First-principles data

Task: estimate the r2SCAN result for ScMoB2 [Amm2].
Answer: mean interband ε2 from 800 to 2500 nm 8.6

Q: What does r2SCAN give for Co2In3La9 [No. 164]?
A: The mean interband ε2 from 800 to 2500 nm is 40.